{"formula": "SrLa3MgAlO8", "sg": "Amm2", "xc": "r²SCAN", "distance to the convex hull [meV/atom]": 5, "cohesive energy per atom [eV/atom]": 6.43, "mass per unit volume [g/cc]": 6.17}
{"formula": "Cl4 I1 Tl5", "sg": "C2/m", "xc": "r2SCAN+rVV10", "distance to the convex hull [meV/atom]": 37, "cohesive energy per atom [eV/atom]": 2.93, "mass per unit volume [g/cc]": 6.41, "formation energy E_f calculated with spin–orbit coupling (SOC) [eV/atom]": -0.993}
{"formula": "KBa2NpS5", "sg": "Immm", "xc": "r2SCAN+rVV10", "distance to the convex hull [meV/atom]": 119, "cohesive energy per atom [eV/atom]": 4.75, "mass per unit volume [g/cc]": 4.18, "formation energy E_f calculated with spin–orbit coupling (SOC) [eV/atom]": -1.911}
{"formula": "Ag3 Cs1 F6", "sg": "P1", "xc": "r²SCAN", "distance to the convex hull [meV/atom]": 40, "cohesive energy per atom [eV/atom]": 3.09, "mass per unit volume [g/cc]": 5.58}
{"formula": "europic fluoride", "sg": "P-3m1", "xc": "r²SCAN", "distance to the convex hull [meV/atom]": 45, "cohesive energy per atom [eV/atom]": 5.15, "mass per unit volume [g/cc]": 5.58, "measured": "EuF3 (orthorhombic YF3 type, Pnma): density 6.793 g/cm³ (X-ray density, X-ray diffraction)"}
{"formula": "N12 P6 Te1 Zn4", "sg": "I-43m", "xc": "r²SCAN", "distance to the convex hull [meV/atom]": 0.0, "cohesive energy per atom [eV/atom]": 4.39, "mass per unit volume [g/cc]": 4.32, "formation energy E_f calculated with spin–orbit coupling (SOC) [eV/atom]": -0.652, "measured": "density 4.32 g/cm³ (cubic, from X-ray cell)"}
{"formula": "Co1 Li1 O8 Se2", "sg": "C2/m", "xc": "r2SCAN+U", "distance to the convex hull [meV/atom]": 31, "mass per unit volume [g/cc]": 4.09}
{"formula": "C1 Cu1 Na2 O7 S1", "sg": "P21/m", "xc": "r2SCAN+U", "distance to the convex hull [meV/atom]": 35, "mass per unit volume [g/cc]": 2.88}
{"formula": "Fe1 O12 Rb2 Te3", "sg": "R-3m", "xc": "r²SCAN", "distance to the convex hull [meV/atom]": 0.0, "cohesive energy per atom [eV/atom]": 3.95, "mass per unit volume [g/cc]": 5.21, "formation energy E_f calculated with spin–orbit coupling (SOC) [eV/atom]": -1.328}
{"formula": "Mg2CrSbO6", "sg": "P21/m", "xc": "r2SCAN+U", "distance to the convex hull [meV/atom]": 92, "mass per unit volume [g/cc]": 5.20, "formation energy E_f calculated with spin–orbit coupling (SOC) [eV/atom]": -2.361}
{"formula": "Ba3 Ca2 Sr1 Te6", "sg": "C2/m", "xc": "r2SCAN+rVV10", "distance to the convex hull [meV/atom]": 23, "cohesive energy per atom [eV/atom]": 4.36, "mass per unit volume [g/cc]": 4.87, "formation energy E_f calculated with spin–orbit coupling (SOC) [eV/atom]": -2.008}
{"formula": "Ir1 O12 P3 Ta1", "sg": "P1", "xc": "r²SCAN", "distance to the convex hull [meV/atom]": 6, "cohesive energy per atom [eV/atom]": 5.71, "mass per unit volume [g/cc]": 4.80, "formation energy E_f calculated with spin–orbit coupling (SOC) [eV/atom]": -2.234, "atomization energy per atom with SOC [eV/atom]": 5.65}
{"formula": "La4 N2 Pt1 Te2", "sg": "C2/m", "xc": "r2SCAN+rVV10", "distance to the convex hull [meV/atom]": 65, "cohesive energy per atom [eV/atom]": 5.86, "mass per unit volume [g/cc]": 7.20, "formation energy E_f calculated with spin–orbit coupling (SOC) [eV/atom]": -1.654}
{"formula": "Li4 Ni1 O7 Si2", "sg": "P1", "xc": "r2SCAN+U", "distance to the convex hull [meV/atom]": 45, "mass per unit volume [g/cc]": 3.05}
{"formula": "Ge2 Hg3 K2 Te8", "sg": "C2", "xc": "r2SCAN+rVV10", "distance to the convex hull [meV/atom]": 20, "cohesive energy per atom [eV/atom]": 2.53, "mass per unit volume [g/cc]": 5.75, "formation energy E_f calculated with spin–orbit coupling (SOC) [eV/atom]": -0.380}
{"formula": "F7 K1 Ni2 Rb2", "sg": "I4/mmm", "xc": "r2SCAN+U", "distance to the convex hull [meV/atom]": 0.0, "mass per unit volume [g/cc]": 4.28}
{"formula": "Cs4 H6 Sr1", "sg": "R-3c", "xc": "r2SCAN+rVV10", "distance to the convex hull [meV/atom]": 34, "cohesive energy per atom [eV/atom]": 2.11, "mass per unit volume [g/cc]": 3.46}
{"formula": "Cl1 F5 In2 Si1", "sg": "I4mm", "xc": "r²SCAN", "distance to the convex hull [meV/atom]": 64, "cohesive energy per atom [eV/atom]": 4.16, "mass per unit volume [g/cc]": 3.87}
{"formula": "H2 N1 O5 Pr1", "sg": "P21", "xc": "r2SCAN+rVV10", "remark": "4f levels left out", "distance to the convex hull [meV/atom]": 0.0, "mass per unit volume [g/cc]": 4.20}
{"formula": "C9H15BN8", "sg": "P-1", "xc": "r2SCAN+rVV10", "distance to the convex hull [meV/atom]": 252, "cohesive energy per atom [eV/atom]": 4.58, "mass per unit volume [g/cc]": 1.34}
{"formula": "BaH2TeO2F4", "sg": "Pmn21", "xc": "r²SCAN", "distance to the convex hull [meV/atom]": 38, "cohesive energy per atom [eV/atom]": 4.09, "mass per unit volume [g/cc]": 4.56, "formation energy E_f calculated with spin–orbit coupling (SOC) [eV/atom]": -2.263}
{"formula": "SrWF6", "sg": "P-1", "xc": "r2SCAN+U", "distance to the convex hull [meV/atom]": 0.0, "mass per unit volume [g/cc]": 5.15}
{"formula": "Co1 O10 P2 V2", "sg": "P21/c", "xc": "r2SCAN+U", "distance to the convex hull [meV/atom]": 0.0, "mass per unit volume [g/cc]": 3.72}
{"formula": "Ba4AgSb3O12", "sg": "Im-3m", "xc": "r²SCAN", "distance to the convex hull [meV/atom]": 0.0, "cohesive energy per atom [eV/atom]": 4.83, "mass per unit volume [g/cc]": 6.90, "formation energy E_f calculated with spin–orbit coupling (SOC) [eV/atom]": -2.185}
{"formula": "Li2CdMnF6", "sg": "R3", "xc": "r2SCAN+U", "distance to the convex hull [meV/atom]": 34, "mass per unit volume [g/cc]": 4.33}
{"formula": "Br3 In1 Rb1", "sg": "P-3", "xc": "r2SCAN+rVV10", "distance to the convex hull [meV/atom]": 0.0, "cohesive energy per atom [eV/atom]": 2.98, "mass per unit volume [g/cc]": 4.12}
{"formula": "F5 Rh1 Tl2", "sg": "C2/c", "xc": "r²SCAN", "distance to the convex hull [meV/atom]": 2, "cohesive energy per atom [eV/atom]": 3.67, "mass per unit volume [g/cc]": 7.39, "formation energy E_f calculated with spin–orbit coupling (SOC) [eV/atom]": -1.873}
{"formula": "Al1 Bi2 K3", "sg": "Ibam", "xc": "r2SCAN+rVV10", "distance to the convex hull [meV/atom]": 0.0, "cohesive energy per atom [eV/atom]": 2.39, "mass per unit volume [g/cc]": 3.98, "formation energy E_f calculated with spin–orbit coupling (SOC) [eV/atom]": -0.438}
{"formula": "Bi2 Na3 S6 Y1", "sg": "C2/m", "xc": "r²SCAN", "distance to the convex hull [meV/atom]": 0.0, "cohesive energy per atom [eV/atom]": 3.77, "mass per unit volume [g/cc]": 4.52, "formation energy E_f calculated with spin–orbit coupling (SOC) [eV/atom]": -1.239}
{"formula": "RbIn5S8", "sg": "C2/m", "xc": "r²SCAN", "distance to the convex hull [meV/atom]": 0.0, "cohesive energy per atom [eV/atom]": 3.49, "mass per unit volume [g/cc]": 4.50}
{"formula": "Cu1 Ni1 O12 V4", "sg": "C2", "xc": "r2SCAN+U", "distance to the convex hull [meV/atom]": 8, "mass per unit volume [g/cc]": 3.65}
{"formula": "Cs2KCu3P2", "sg": "R-3m", "xc": "r2SCAN+rVV10", "distance to the convex hull [meV/atom]": 69, "cohesive energy per atom [eV/atom]": 3.08, "mass per unit volume [g/cc]": 4.28}